{"formula": "LiEu4Sb2", "sg": "I-42d", "xc": "PBE+U", "remark": "another spin order may be lower", "net magnetic moment [μB/formula unit]": 28.99}
{"formula": "Eu2GaAl", "sg": "R3m", "xc": "r²SCAN+D3(BJ)", "remark": "doubtful: it relaxed to a cell whose proportions differ from the given one's by over 8%; another spin order may be lower", "net magnetic moment per formula unit [μB]": 15.70}
{"formula": "Cu3Ni4GeV16O48", "sg": "C2", "xc": "r2SCAN meta-GGA", "remark": "the magnetic order is undecided", "total magnetic moment per formula unit [μB]": 7.36}
{"formula": "Ru2VO6", "sg": "P21/c", "xc": "r²SCAN+U", "net magnetic moment [μB per formula unit]": 0.00}